Computed values

In(OH)F2 in #62 by r2SCAN+rVV10 → unit cell volume (20 atoms) 227.4 Å³
Cs2PaF7 in C2/c by r2SCAN → unit cell volume 738.4 Å³, number of formula units Z 4
Ca2AgZnN in #11 by r2SCAN → unit cell volume (10 atoms) 197.5 Å³, volume per atom 19.75 Å³
MgZnGaS3Cl in #7 by HSE06 → unit cell volume 619.1 Å³, number of formula units Z 4
Ba3Mg2Cu2P4 in #164 by HSE06 → unit cell volume (11 atoms) 265.8 Å³
InGa2AlP2N2 in #25 by PBEsol → unit cell volume 130.0 Å³, number of formula units Z 1
K2SiO2S in #2 by r2SCAN → unit cell volume 242.9 Å³, number of formula units Z 2
cubic spinel cadmium indate by LDA → unit cell volume 766.5 Å³, number of formula units Z 8
Ti4Ni4PtGeSi2 in #6 by PBE → unit cell volume 166.8 Å³, number of formula units Z 1
W2Mo in #63 by CHGNet 0.3.0 (machine-learned potential) → unit cell volume (12 atoms) 193.3 Å³
TiSnS4 in #164 by SevenNet-0+D3(BJ) (machine-learned potential) → unit cell volume (6 atoms) 121.4 Å³
ZrTe2 in P-3m1 by PBEsol → unit cell volume (3 atoms) 85.47 Å³
AgCuCdSiSe4 in #82 by AM05 → unit cell volume 377.9 Å³, number of formula units Z 2
Na4GaCl5 in #12 by r2SCAN → unit cell volume 459.7 Å³, number of formula units Z 2, volume per atom 22.99 Å³
BaMgTe2O7 in #40 by PBE → unit cell volume 646.3 Å³, number of atoms in the cell 44
Pb2STe in #26 by PBEsol → unit cell volume 252.6 Å³, number of formula units Z 2